Computed values

| crystal | space group | theory | result |
|---|---|---|---|
| Ti3Ni4As4 | No. 6 | r2SCAN | cell volume (11 atoms) 159.2 Å³ |
| MgAg2SiTeSe3 | Cm | PET-OMat-S (machine-learned potential) | cell volume (16 atoms) 436.3 Å³; volume per atom 27.27 Å³ |
| Pt2Zn3 | No. 194 | PBEsol | cell volume 168.3 Å³; number of atoms in the cell 10; volume per atom 16.83 Å³ |
| Mn4NiIr3 | No. 123 | r2SCAN | cell volume (Z = 1) 106.0 Å³ |
| Fe2CoNi4 | No. 139 | MACE-MPA-0 (machine-learned potential) | cell volume 157.8 Å³; number of atoms in the cell 14 |
| ZrRhPtAu | No. 47 | LDA | cell volume 62.91 Å³; number of atoms in the cell 4; volume per atom 15.73 Å³ |
| orthorhombic perovskite barium titanate | - | PBE | cell volume (10 atoms) 136.9 Å³; volume per atom 13.69 Å³ |
| TiNiPb | P-4m2 | PBEsol | cell volume 955.3 Å³; number of atoms in the cell 54 |
| Pb3S2Te | No. 139 | r2SCAN+rVV10 | cell volume (12 atoms) 349.0 Å³; volume per atom 29.08 Å³ |
| ZnSn2O3 | No. 129 | rev-vdW-DF2 | cell volume (Z = 2) 207.7 Å³ |
| TaZrSe4 | No. 10 | PBE+D3(BJ) | cell volume 134.5 Å³; number of formula units Z 1 |
| Ca3PbS4 | No. 166 | HSE06 | cell volume (hexagonal axes, 24 atoms) 577.4 Å³; volume per atom 24.06 Å³ |
| CaCuP | P63/mmc | optB88-vdW | cell volume 111.9 Å³; number of atoms in the cell 6; volume per atom 18.64 Å³ |
| NbSe3Br | No. 2 | r2SCAN+rVV10 | cell volume (20 atoms) 534.6 Å³; volume per atom 26.73 Å³ |
| PbSiCSn | No. 160 | LDA | cell volume (hexagonal axes) 250.0 Å³; number of formula units Z 3 |
| calcium iridate | No. 11 | r2SCAN | cell volume 340.8 Å³; number of formula units Z 6 |
| Ti3Cu2ZnAl6 | No. 123 | r2SCAN+rVV10 | cell volume 174.6 Å³; number of formula units Z 1 |
| Sr2PbTiO6 | No. 14 | r2SCAN | cell volume 265.2 Å³; number of atoms in the cell 20; volume per atom 13.26 Å³ |
| La2OSeF2 | No. 166 | HSE06 | cell volume (hexagonal axes) 663.8 Å³; number of formula units Z 6 |
| Co3Pd | No. 187 | EAM (force field) | cell volume 48.85 Å³; number of formula units Z 1 |
| YBaCuFeO5 | No. 99 | PBE | cell volume 118.5 Å³; number of atoms in the cell 9 |
| Na2Tl3Cd2Te5 | No. 12 | r2SCAN+rVV10 | cell volume (Z = 2) 763.7 Å³; volume per atom 31.82 Å³ |
| InGa3NP2As | No. 25 | HSE03 | cell volume (Z = 1) 156.8 Å³ |
| BaAlInPo4 | No. 23 | r2SCAN | cell volume 556.4 Å³; number of formula units Z 2; volume per atom 39.74 Å³ |